First-principles data

Task: estimate the r²SCAN result for Y<sub>7</sub>PtS<sub>5</sub> (Cmcm, No. 63).
Answer: resistivity–mean free path product along the worst axis 45.0 ×10⁻¹⁶ Ω m²

Q: What does r²SCAN, of the electrons alone, at long wavelengths give for strontium yttrium niobate (P2<sub>1</sub>/c, No. 14)?
A: The index of refraction is 2.056 and the refractive index anisotropy (Δn) is 0.010.

Q: What does rVV10 give for berthierite (FeSb<sub>2</sub>S<sub>4</sub>)?
A: The spin moment per Fe atom is 0.00 Bohr magnetons.

Task: estimate the r²SCAN result for Na<sub>3</sub>Ba(O<sub>2</sub>)<sub>4</sub> (I4/mmm, No. 139).
Answer: size of the O NMR quadrupolar coupling C<sub>Q</sub> 15.3 MHz and maximum oxygen nuclear quadrupole resonance (NQR) frequency 4.56 MHz

Q: What does r²SCAN+rVV10 with HSE06 band edges give for antimonene on BiOBr (remark: unreliable, as it has next to no gap)?
A: The conduction band offset ΔE<sub>c</sub> (positive if lower in BiOBr) is 1.409 eV.

Task: estimate the r²SCAN result for Tl2TmF5 (Immm).
Answer: mean Tl Bader volume 30.6 Å³, mean Tm Bader volume 12.2 Å³ and mean F Bader volume 16.7 Å³

Q: What does r²SCAN give for Y<sub>3</sub>Pd<sub>5</sub> (Cmcm, No. 63)?
A: The plasma frequency is 3.4 eV, the r.m.s. band velocity at the Fermi level is 0.52 ×10⁶ m/s, the logarithmic average phonon frequency ω<sub>log</sub> is 9.6 meV, the coupling-weighted RMS phonon energy is 12 meV, the electron-phonon coupling constant λ times mean square phonon energy is 32 meV² and the phonon energy at which the cumulative electron-phonon coupling λ(ω) reaches half its total is 9.9 meV.

Q: What does r²SCAN give for Mg<sub>3</sub>Zn<sub>3</sub>S<sub>2</sub>Se<sub>4</sub> (Cm, No. 8)?
A: The atomic volume is 23.3 Å^3/atom.

Task: estimate the r²SCAN result for Nb<sub>2</sub>As (Pnma, No. 62).
Answer: niobium 4d density of states at the Fermi energy per eV per niobium atom 0.69, arsenic 4s density of states at the Fermi energy per eV per arsenic atom 0.017 and arsenic 4p density of states at the Fermi energy per eV per arsenic atom 0.088

Task: estimate the r²SCAN+U result for Y<sub>2</sub>VMoO<sub>6</sub> (R3, No. 146).
Answer: mass density 5.65 g/cc and decomposition energy (negative if stable) 54 meV per atom

Q: What does HSE06 give for FeWN2 (P63/mmc)?
A: The calculated bandgap energy is 0.64 eV.

Task: estimate the r²SCAN+U shifted to the HSE06 gap result for Fr<sub>2</sub>KV<sub>3</sub>F<sub>12</sub> (R-3, No. 148).
Answer: direct absorption onset at α = 1 μm⁻¹ 3.33 eV, calculated excess of the optical onset over the energy gap 0.00 eV, direct absorption onset at α = 10 μm⁻¹ 3.34 eV, direct optical absorption coefficient α at λ = 589 nm 0.00 per μm and photovoltaic efficiency limit of a 0.5 μm film from direct optical transitions 0.9 %

Task: estimate the r²SCAN+U result for CaInPuCl<sub>6</sub> (P-31c, No. 163).
Answer: closest Ca–Cl contact distance 2.74 angstrom, closest Pu–Cl contact distance 2.74 angstrom and closest In–Cl contact distance 3.20 angstrom

Task: estimate the HSE06 + SOC result for conduction electrons in cesium silicofluoride (Fm-3m, No. 225).
Answer: thermopower at 900 K for a doping level of 1e+18 cm⁻³ -552 uV/K, thermopower at 900 K for a doping level of 1e+19 cm⁻³ -355 uV/K and thermopower at 900 K for a doping level of 1e+20 cm⁻³ -170 uV/K

Task: estimate the rSCAN result for TiZn2Si (P4/mmm).
Answer: DOS near E<sub>F</sub> (about ±0.2 eV) 0.278 states/eV per atom and average Fermi velocity 6.606 10⁵ m/s

Task: estimate the GW (G0W0 from r²SCAN) result for MgZn3Se4 (P-43m).
Answer: calculated E<sub>g</sub>^dir 3.040 eV

Task: estimate the r²SCAN+rVV10 result for ordered RbYSe<sub>1.5</sub>S<sub>0.5</sub> (P3m1, No. 156).
Answer: V<sub>zz</sub>(S) -0.75 ×10²¹ V/m², sulfur electric field gradient (EFG) asymmetry parameter 0.00, size of the S NMR quadrupolar coupling C<sub>Q</sub> 1.26 MHz and maximum sulfur nuclear quadrupole resonance (NQR) frequency 0.632 MHz

Q: What does r²SCAN give for ZrTaCo<sub>2</sub> (Amm2, No. 38)?
A: The D(E<sub>F</sub>) is 0.73 per eV per atom.

Q: What does r²SCAN give for Sr<sub>2</sub>(SO<sub>3</sub>)(SO<sub>4</sub>) (Cm, No. 8)?
A: The maximum polar-mode LO frequency ω<sub>LO</sub> is 1182 cm⁻¹.

Q: What does r²SCAN give for ZrRhPdCu (Pmmm, No. 47) (in the unit cell of ZrRhPdAu)?
A: The lowest optical phonon frequency at Γ (imaginary shown as negative) is 109.9 cm⁻¹.

Q: What does r²SCAN give for Cu<sub>2</sub>Cr<sub>3</sub>HfSe<sub>8</sub> (R-3m, No. 166)?
A: The mean vibrational wavenumber of the Cu sublattice is 138 cm⁻¹, the mean vibrational wavenumber of the Cr sublattice is 208 cm⁻¹, the mean vibrational wavenumber of the Hf sublattice is 98 cm⁻¹ and the mean vibrational wavenumber of the Se sublattice is 159 cm⁻¹.

Task: estimate the r²SCAN+rVV10 shifted to the HSE06 gap result for TlGa2PaCl8 (P2/m).
Answer: calculated excess of the optical onset over the energy gap 0.31 eV, direct absorption onset at α = 10 μm⁻¹ 2.60 eV, direct optical absorption coefficient α at λ = 589 nm 0.00 per μm and photovoltaic efficiency limit of a 0.5 μm film from direct optical transitions 10.7 %

Task: estimate the r²SCANh result for Yb<sub>2</sub>Ni<sub>12</sub>P<sub>7</sub> (P-6, No. 174).
Answer: Debye characteristic temperature 414 K

Task: estimate the r²SCAN result for bismuth metaphosphate (P2<sub>1</sub>/c, No. 14) (absolute temperature 600 K).
Answer: upper cut-off frequency enclosing 50% of the integrated spectral thermal conductivity κ(ω) for 100 nm grains 50 cm⁻¹